Calculated properties

orthorhombic manganese tellurite (MnTeO$_{3}$) (Pnma) by Boltzmann equation in r2SCAN+U (remark: without scattering by spins) -> ratio of maximum to minimum directional lattice thermal conductivity at 300 K from the Boltzmann transport equation with r2SCAN+U 1.35, κ$_{lat}$ along the lowest-conductivity axis (T = 300 K, BTE, r²SCAN+U) 2.06 W m-1 K-1, average lattice thermal conductivity at 300 K (r2SCAN+U) 2.37 W m-1 K-1